Simulation summary

| crystal | space group | functional | result |
|---|---|---|---|
| cubic V3Ni2Si | Fd-3m | PBEsol | volume of the unit cell (96 atoms) 1162 Å³ |
| Hg6As3PCl4 | P1 | rev-vdW-DF2 | volume of the unit cell (14 atoms) 400.6 Å³ |